Cu8P [Cmcm, #63] | r²SCAN | net magnetic moment: 0.0 μB per atom